* BiTe₂ in C2/m, nanosheet, 3-layer slab: r2SCAN+D3(BJ) cleavage energy 0.43 J/m2
* Bi₂TeO₆ in P2₁/c: DFT (r2SCAN) mean on site force constant (Bi) 214 N/m, mean on site force constant (Te) 734 N/m, mean on site force constant (O) 204 N/m
* Pb5Te4Se in I4/mmm: r2SCAN+rVV10 net moment 0.00 μB/atom
* CaSF in Cmce: DFT (r2SCAN) mean Bader charge (Ca) 1.61 e, mean Bader charge (S) -0.75 e, mean Bader charge (F) -0.86 e
* Na3LiU2S6 in C2/m: DFT (r2SCAN) field gradient Vzz (Li) 0.03 ×10²¹ V/m²
* FeCo₇ in Immm: DFT (r2SCAN) width of hyperbolic range 0.00 eV, mean interband ε2 from 800 to 2500 nm 17
* Mg₄Pt₂AlGe in P6̄m2: DFT (r2SCAN) electrons per atom (filled shells, Ge 4p) 3.6, band centre from the Fermi level (filled shells, Ge 4p) -3.72 eV
* In₀.₂₅Al₀.₇₅As₀.₂₅P₀.₇₅/ZnSe, coherently strained to (110)-oriented GaAs: HSE06+SOC (remark: this method failed a lab check: barrier for electrons) electron barrier from the first layer into the second -0.069 eV
* Na₅GeP₃ in P2₁/c: DFT (r2SCAN) field gradient Vzz (Ge) -4.01 ×10²¹ V/m², field gradient's asymmetry (Ge) 0.98, quadrupole coupling size (Ge) 19.0 MHz, highest NQR line (Ge) 2.91 MHz
* SnHgSe₂ in P3m1: DFT (r2SCAN) (remark: doubtful: it includes the strain energy of another functional's geometry) energy of formation -0.20 eV/atom
* BaIr2Ge2 in I4/mmm: DFT (r2SCAN) states at the Fermi level 0.20 per eV per atom
* Ti₃TaPd₂ in P4/mmm: r2SCAN+SOC magnetic anisotropy constant 0.29 MJ/m³, magnetic anisotropy energy 0.18 meV per magnetic atom
* FeGa₂Cl₆ in C2/c: r2SCAN+U+rVV10 energy above hull 55 meV/atom, density 3.02 g/cm³
* ordered Mg₀.₂Zn₀.₈S₀.₆Se₀.₄ in R3m, +2.4% uniaxial strain parallel to [11̄00]: PBEsol+D3(BJ) energy relative to the unstrained cell 3.222 meV/atom, uniaxial stress, positive in tension 1.788 GPa
* La₃InGa₂ in P4/mmm: DFT (r2SCAN) interband ε2 (0.5 eV) 21, interband ε2 (0.75 eV) 40, interband ε2 (1 eV) 49, interband ε2 (1.25 eV) 48, interband ε2 (1.5 eV) 37, interband ε2 (2 eV) 23
* CuHg₂AlSe₄ in I4̄, mercury antisite on the copper site (Hg_Cu), in the growth limit that most favours this defect: r2SCAN+rVV10 with HSE06 band edges formation energy with Fermi level at valence band top (charge +1) -0.40 eV, formation energy with Fermi level at valence band top (charge 0) 0.47 eV